compound, space group, case, method, result
Ba9Y2Si6O24, R-3, -, r²SCAN, modulus of rigidity 47.8 GPa; Young's modulus 120 GPa; Poisson's ratio ν 0.25; ρ 5.05 g/cm^3; bulk modulus (K) 80.3 GPa; universal anisotropy 0.21
NaTa2Se, P4/nmm, spin-restricted, r²SCAN, modulus of rigidity 24.4 GPa; Young's modulus 64 GPa
VOF3, P-421m, -, r²SCAN, modulus of rigidity 10 GPa; Young's modulus 23 GPa
Cu2MgSe2, Pnnm, -, r²SCAN, modulus of rigidity 31.1 GPa; Young's modulus 82.2 GPa; Poisson's ratio ν 0.32; ρ 5.68 g/cm^3; bulk modulus (K) 76.0 GPa; universal anisotropy 0.36
ScZr2Sn, Cmcm, -, r²SCAN, modulus of rigidity 44 GPa; Young's modulus 114 GPa
YZrMn4Ge4, P4/mmm, -, r²SCAN, modulus of rigidity 48.9 GPa; Young's modulus 125 GPa; Poisson's ratio ν 0.28; ρ 6.66 g/cm^3; bulk modulus (K) 92.4 GPa; universal anisotropy 0.11
Ta2SnB, P63/mmc, -, r²SCAN, modulus of rigidity 77.9 GPa; Young's modulus 203 GPa; Poisson's ratio ν 0.31; ρ 12.6 g/cm^3; bulk modulus (K) 173 GPa; universal anisotropy 0.88
CuMn2(PO4)2, P-1, -, r²SCAN+U, modulus of rigidity 35.4 GPa; Young's modulus 93.6 GPa; Poisson's ratio ν 0.32; ρ 3.93 g/cm^3; bulk modulus (K) 82.3 GPa; universal anisotropy 1.2
Sr6In2N, Fm-3m, -, r²SCAN, modulus of rigidity 16.7 GPa; Young's modulus 41.3 GPa; Poisson's ratio ν 0.24; ρ 4.12 g/cm^3; bulk modulus (K) 26.3 GPa; universal anisotropy 1.1
Sr2NdCu2NbO8, I4/mcm, -, r²SCAN, modulus of rigidity 79.1 GPa; Young's modulus 201 GPa; Poisson's ratio ν 0.27; ρ 6.29 g/cm^3; bulk modulus (K) 141 GPa; universal anisotropy 0.34
CsAu3Pb4, Cmcm, -, r²SCAN, modulus of rigidity 8 GPa; Young's modulus 23 GPa
CoSc2O4, P4122, -, r²SCAN+U, modulus of rigidity 56 GPa; Young's modulus 151 GPa
MoRe2B6, R-3m, -, r²SCAN, modulus of rigidity 272 GPa; Young's modulus 643 GPa
Sr2Ir12Si7, P-6, -, r²SCAN, modulus of rigidity 92.1 GPa; Young's modulus 243 GPa; Poisson's ratio ν 0.32; ρ 13.9 g/cm^3; bulk modulus (K) 226 GPa
Mn6AlGe, P4/mmm, -, r²SCAN, modulus of rigidity 72.6 GPa; Young's modulus 174 GPa; Poisson's ratio ν 0.20; ρ 6.56 g/cm^3; bulk modulus (K) 95.6 GPa; universal anisotropy 0.66
KAlTe2, I4/mcm, -, r²SCAN+rVV10, modulus of rigidity 16 GPa; Young's modulus 39.2 GPa
TiNb6Pt, Amm2, -, r²SCAN, modulus of rigidity 54.5 GPa; Young's modulus 149 GPa; Poisson's ratio ν 0.36; ρ 9.62 g/cm^3; bulk modulus (K) 183 GPa; universal anisotropy 0.32
La2Mo3O12, C2/c, -, r²SCAN+U, modulus of rigidity 29 GPa; Young's modulus 74 GPa
VWCr, I4mm, -, r²SCAN, modulus of rigidity 110 GPa; Young's modulus 290 GPa; Poisson's ratio ν 0.32; ρ 11.8 g/cm^3; bulk modulus (K) 264 GPa; universal anisotropy 0.34
Mn3OF5, C2/m, -, r²SCAN+U, modulus of rigidity 34.7 GPa; Young's modulus 93.5 GPa; Poisson's ratio ν 0.35; ρ 4.08 g/cm^3; bulk modulus (K) 97.9 GPa; universal anisotropy 2.4
InAlP2, I-42d, -, r²SCAN+rVV10, modulus of rigidity 42 GPa; Young's modulus 107 GPa
Sr3YS4, Cmmm, -, r²SCAN+rVV10, modulus of rigidity 42.6 GPa; Young's modulus 105 GPa; Poisson's ratio ν 0.23; ρ 3.96 g/cm^3; bulk modulus (K) 65.0 GPa; universal anisotropy 0.85
CaNi2Si, R-3m, -, r²SCAN, modulus of rigidity 41.4 GPa; Young's modulus 108 GPa; Poisson's ratio ν 0.30; ρ 4.58 g/cm^3; bulk modulus (K) 85.4 GPa; universal anisotropy 2.6
MgGaF5, C2221, -, r²SCAN, modulus of rigidity 48 GPa; Young's modulus 123 GPa